crystal, symmetry, theory, strongest infrared line [cm-1], strongest infrared line's intensity [km/mol], total infrared intensity [km/mol], highest polar longitudinal frequency [cm-1]
In4Se3S, P6_3mc, r²SCAN+rVV10 and r²SCAN, 245, 502, 1346, 270
SrO3, Aea2, r²SCAN, 208, 162, 772, 917
Ca2ZnSnO5, Cmc21, r²SCAN, 350, 633, 5763, 694
AlTaO4, I4_1md, r²SCAN, 340, 1490, 7586, 857
cubic Na3SbSe4, I-43m, r²SCAN+rVV10 and r²SCAN, 157, 595, 1242, 267
MgHgSi2P4, I-4, r²SCAN, 479, 1534, 3617, 507
C4H6CdClN2O4P, P-1, r²SCAN+rVV10 and r²SCAN, 2456, 4166, 11935, 3497
K6Si2O7, P2_1/c, r²SCAN, 914, 1244, 6521, 998
CaAgGaF6, P-31c, r²SCAN, 368, 375, 2083, 540
CdSiN2, Pna2_1, r²SCAN, 881, 671, 4530, 1018
MgCrO4·5H2O, P-1, r²SCAN+rVV10 and r²SCAN, 3439, 2524, 20090, 3672
GeTa3(PO4)6, R3, PBEsol+U, 933, 9862, 44378, 1230
MgAgAs-type ErPtSb, -, r²SCAN, 130, 78.1, 112, 152
Mg2ZnSe2S, Cmc2_1, r²SCAN, 264, 385, 1742, 377
AgCoInF6, P-31c, r²SCAN+U and HSE06, 360, 582, 1732, 499
MoO3, Cmcm, r²SCAN, 138, 2983, 8975, 996
SrMn4O8, C2/m, r²SCAN+U and HSE06, 415, 3190, 10477, 717
Ba2(CN2)F2, P-3m1, r²SCAN, 2084, 2285, 3777, 2149
Sr(VO)2(PO4)2, Fdd2, r²SCAN+U and HSE06, 810, 2178, 14919, 1145
SnMoO4, I4_1md, r²SCAN+U and HSE06, 461, 1643, 6721, 731
Ga7S10, R32, r²SCAN, 325, 917, 5015, 418
K2CoS2, Ibam, r²SCAN+rVV10 and HSE06, 270, 428, 986, 337
CuAuIn2S4, Fmm2, r²SCAN, 286, 693, 1810, 352
garnet-type Mn3Fe2Ge3O12, -, r²SCAN+U and HSE06, 699, 3075, 15101, 808
La4As2O3S6, Iba2, r²SCAN, 298, 1495, 9346, 503
Ba2SrSn2O7, I4/mmm, r²SCAN, 249, 2706, 8839, 778
TeS, P2_12_12_1, r²SCAN+rVV10 and r²SCAN, 226, 203, 384, 345